Within rev-vdW-DF2, demicheleite-(Cl) (bismuth sulfide chloride) is found to have a net magnetic moment of 0.00 μB per formula unit.

Within r2SCAN, La6YMg [P4/mmm] is found to have a net magnetic moment of 0.00 μB per formula unit.

NdMnSi2 [Cmcm] was studied in r2SCAN+rVV10 (remark: 4f moments left out), where its net magnetisation per formula unit equals 0.00 μB.

Within mBEEF, Fe₂Co₇Pt₃ [Cm] (remark: another spin order may be lower) is found to have a net magnetic moment of 19.75 μB per formula unit.

Within r2SCAN, zinc silicon arsenide [P-4m2] is found to have a magnetic moment of 0.00 μB per formula unit.

Within r2SCAN+D4, LuSBr [Pbcn] is found to have a net moment per formula unit of 0.00 μB.

FeAlO₂(OH)₂ [Fdd2] was studied in r2SCAN+U, where its magnetic moment equals 0.00 μB/formula unit.

Within r2SCAN, TiVN2 [R-3m] is found to have a total magnetic moment per formula unit of 0.00 μB.